r²SCAN+rVV10 run on CaBi2O4 in C2/m finished: formation enthalpy = -1.90 eV atom⁻¹
r2SCAN run on SrIrSn3 in I4mm finished: formation enthalpy = -0.52 eV atom⁻¹
r²SCAN+rVV10 run on K2BeVSe4 in Fddd finished: formation enthalpy = -1.11 eV atom⁻¹
r2SCAN run on Sr(BF4)Br in Pmn21 finished: formation enthalpy = -3.24 eV atom⁻¹
r²SCAN+U run on MnScAlO4 in R3m finished: formation enthalpy = -3.16 eV atom⁻¹
r2SCAN run on CdSO3 in P21/c finished: formation enthalpy = -1.35 eV atom⁻¹
MS1 run on BaPbF2Br2 in P4mm finished: formation enthalpy = -2.43 eV atom⁻¹
r²SCAN+rVV10 run on La4Sb2Te in I-42d finished: formation enthalpy = -1.42 eV atom⁻¹